First-principles data

When interstitial Rb in RbSmO2 [R-3m, #166] is calculated with DFT-HSE06 (remark: further charges may be stable; 4f levels left out), the transition level above valence band (+1/0) is 4.90 eV and the transition level below conduction band (+1/0) is 0.03 eV.

When Ba3TeSe2 [P-3m1, #164] is calculated with r2SCAN+rVV10, the energy above hull is 11 meV/atom, the cohesive energy is 4.72 eV/atom, the density is 5.04 g/cm³ and the formation energy with spin-orbit coupling is -2.288 eV/atom.

When C16H11NO3 [P-1] is calculated with r2SCAN+rVV10 shifted to the HSE06 gap, the refractive index at long wavelengths is 2.13, the electronic permittivity is 4.56, the refractive index at 589 nm is 1.88, the birefringence at long wavelengths is 0.906, the birefringence at 589 nm is 0.807 and the onset of direct absorption at 1 per μm is 1.47 eV.

When Mn3Fe [P4/mmm, #123] is calculated with DFT-r2SCAN, the volume is 13.1 Å³/atom.